Calculated properties

Ag4Al3 in I4mm, #107 was studied in PET-OMAD-S (machine-learned potential), where its conventional cell volume equals 227.4 Å³ and its number of formula units Z equals 2.

Within HSE06, LiGaO2 in Pmc21 is found to have a cell volume V (8 atoms) of 85.36 Å³.